Computed values

* Sr2MgP2 (Ibam): r2SCAN and r2SCAN+rVV10 ion-clamped dielectric constant 6.89, lattice contribution to the static dielectric constant 8.88, index of refraction 2.62, birefringence δ 0.109, optical reflectivity at photon energies below Eg 0.201, αel 20.8 Å³ per formula unit